Calculated properties

| Formula | Space group | Functional | Result |
|---|---|---|---|
| YTmRb2S4 | P2/m, monoclinic | r²SCAN+rVV10 | electron DOS effective mass 1.2 m_0; N_c at room temperature 3.1e+19 per cm³; energy of the next conduction band above the lowest one 0.01 eV; effective mass of holes 0.88 m_0; m*_DOS,h 1.8 m_0; effective density of states in the valence band at room temperature 5.9e+19 per cm³ |
| Cs2CaMnI6 | P-3m1 | r²SCAN+U+rVV10 | electron DOS effective mass 1.9 m_0; N_c at room temperature 6.5e+19 per cm³; gap to the next-higher conduction band in the same spin channel 0.26 eV; effective mass of holes 1.3 m_0; m*_DOS,h 3.1 m_0; effective density of states in the valence band at room temperature 1.4e+20 per cm³ |
| Zn3AsAt3 | Pm | r²SCAN+rVV10 | electron DOS effective mass 0.11 m_0; N_c at room temperature 9.4e+17 per cm³; energy of the next conduction band above the lowest one 0.83 eV; effective mass of holes 0.99 m_0; m*_DOS,h 1.4 m_0; effective density of states in the valence band at room temperature 4e+19 per cm³ |
| VBaN2 | Cmce, orthorhombic | r²SCAN | electron DOS effective mass 7.8 m_0; N_c at room temperature 5.5e+20 per cm³; energy of the next conduction band above the lowest one 0.00 eV; effective mass of holes 1.8 m_0; m*_DOS,h 1.6 m_0; effective density of states in the valence band at room temperature 5.1e+19 per cm³ |